DFT results

Compound	Space group	Case	Functional	Remark	Result
tetragonal BaGe₂Zn₂	I4/mmm, tetragonal	-	DFT-r2SCAN	-	DOS at EF 0.31 per eV per atom
Pd3Sn on Ge(111)	-	-	DFT-r2SCAN	-	interface energy -0.26 J m-2
orthorhombic FeRh₅Sc₂	Pbam, orthorhombic	-	DFT-r2SCAN	-	average partial charge on scandium by Bader partitioning 1.59 e; average partial charge on iron by Bader partitioning 0.55 e; average partial charge on rhodium by Bader partitioning -0.74 e
cubic MgNTi₃	Pm3̄m, cubic	(100) face	DFT-r2SCAN	on the MgTi side of (100), next to Mg and Ti	EFS(H₂O dissociation, adjacent fragments, r²SCAN) -2.55 eV